Calculated properties

monoclinic MnVOF5·4H2O (P21) / r2SCAN+U+rVV10 / atomic volume: 9.1 Å3/atom
TlHfTe2 (P-3m1), (0001) surface / r2SCAN+rVV10 / electron work function: 2.86 eV
ErSb on AlP(110) / r2SCAN with HSE06 band edges (remark: this method failed a lab check: a barrier's change between two contacts on one III–V crystal; this method failed a lab check: a barrier's change between two nitrides or other such compounds on Si or Ge; 4f levels left out) / electron barrier height: 0.88 eV / hole barrier height: 1.38 eV
Al3P2As (I-4m2), +0.5% biaxial strain in the (001) plane / PET-OMat-S (machine-learned potential) / lowest ω_opt(Γ) (< 0 if imaginary): 103.9 cm-1 / lattice thermal conductivity at room temperature, averaged over x, y and z: 44.59 W/m·K / lattice contribution to the thermal conductivity normal to the c axis at room temperature: 50.92 W/m·K / κl,avg (300 K, no isotope scattering): 44.59 W/m·K
monoclinic Mn2P2S7 (C2) / r2SCAN / conduction-band effective mass: 1.90 m₀
1T-Li2NiO2 / r2SCAN+U / mn* parallel to the (001) plane: 6.3 m₀ / conduction-band effective mass along c: 29 m₀
orthorhombic HfO2 (Pca21), missing Hf atom adjacent to the H interstitial / PBE0 (remark: the host may rearrange around v_Hf–H_i(+1); v_Hf(0) can rearrange into a lower defect; the host may rearrange around v_Hf(0); v_Hf can rearrange into a lower defect) / association energy (> 0 is attractive) for (V_Hf-H_i)^• formed from V_Hf^× + H_i^•: 1.38 eV
cubic YScF6 (Fm-3m), holes / r2SCAN + SOC / (S²σ/τ)_max at room temperature: 33 ×10¹⁰ W/(m K² s) / (S²σ/τ)_max at T = 600 K: 44 ×10¹⁰ W/(m K² s) / (S²σ/τ)_max at T = 900 K: 47 ×10¹⁰ W/(m K² s)
orthorhombic P3O7 (Pnma) / r2SCAN+rVV10 / E: 95 GPa
FeRuP4 (P2/m), at 600 K / r2SCAN / κL along a in a single 100 nm grain: 13 W/m·K / lattice thermal conductivity along the b axis within a single 100 nm grain: 17 W/m·K / intragranular κ_lat along the c axis (grain size 100 nm): 13 W/m·K
Hf4Zr2FeAs2 (Amm2), -1% uniaxial strain along [010] / HSE06 / atomic volume: 18.8 Å3/atom
P-4m2 HgCdTe2(001) [zincblende (100)] grown on I4/mmm Ba2SnO4(001) / r2SCAN+rVV10 / ideal work of separation (W_sep): 0.39 J/m^2 / minimum atom–atom distance between film and substrate: 2.24 Å / interfacial dipole energy: 1.25 eV
LiN3 (C2/m), interstitial H, in the growth that favours it most / r2SCAN with HSE06 band edges / formation energy in the +1 charge state with the Fermi level at the valence band maximum: -0.11 eV / formation energy in the 0 charge state with the Fermi level at the valence band maximum: 1.97 eV / formation energy in the -1 charge state with the Fermi level at the valence band maximum: 5.00 eV
orthorhombic Mg5ZrAg6 (Immm) / r2SCAN / electron occupation of the 4d subshell per zirconium atom: 3.4 / normalized first moment of the occupied Zr 4d projected density of states about EF: -1.92 eV / electron occupation of the 4d subshell per silver atom: 9.8 / normalized first moment of the occupied Ag 4d projected density of states about EF: -5.38 eV
rhombohedral MgIn2IrO6 (R3) / r2SCAN / antiferromagnetic-to-paramagnetic transition temperature: 40 K / T_MFA: 50 K / magnon bandwidth W: 44 meV / maximum spin wave speed c_max: 11 km s⁻¹ / lowest magnon velocity: 2.3 km s⁻¹
monoclinic Ca2YAgS4 (P2/m) / HSE06 / computed energy band gap: 1.96 eV